Calculated properties

Q: What does r2SCAN with independent particles and HSE06's gap, at 589 nm give for Föppl-structure Li2O2 (gap: HSE06, wavelength: 589, thickness: 500)?
A: The n at 589 nm (for ħω < direct Eg) is 1.66 and the double refraction at 589 nm (if that is longer than the direct-gap wavelength) is 0.338.